Computed values

- GdNbO4 (C2/c), N substituting for O (3-fold site), 1 in 16: GAM (remark: doubtful: the run may have ended in a false, metastable or unconverged electronic or spin state) net spin moment of the cell 29 μB
- Cs2 Ir1 O6 Pd1 (P-3m1), neutral O monovacancy, periodic cell with 30 atoms: r2SCAN meta-GGA (remark: not the ground state) net spin moment of the cell 7 μB, largest spin moment on one atom 1.226 μB
- Ca1 F8 Hf1 Li2 (I-4), substitutional Se on the F site (next to 1 Hf and 1 Li), 1 of 32 replaced: DFT (PBEsol) net spin moment of the cell 1 μB, largest spin moment on one atom 0.514 μB
- δ-LiAlO2, neutral Al monovacancy, periodic cell with 40 atoms: PBEsol+SOC net spin moment of the cell 3 μB, largest spin moment on one atom 0.465 μB, largest orbital moment on one atom, in size 0.004 μB
- Cd1 Mg1 Te2 (Pmm2), substitutional Bi on the Te site (site 6 of 6), 8.33% Bi doping: DFT (PBEsol) (remark: doubtful) net spin moment of the cell 0.333 μB, largest spin moment on one atom 0.093 μB
- KBaSb (P31m), neutral K vacancy, 27-atom cell: DFT (PBEsol) (remark: doubtful) net spin moment of the cell 0.492 μB, largest spin moment on one atom 0.120 μB
- Ge2 N4 Zr1 (R3m), substitutional Fe on the Ge site (3-fold site), 1 of 8 replaced: DFT (PBEsol) net spin moment of the cell 4 μB, largest spin moment on one atom 2.711 μB
- C4 Co1 Li1 O4 (P-43m), substitutional B on the C site, 6.25% B doping: TASK net spin moment of the cell 1.045 μB, largest spin moment on one atom 0.632 μB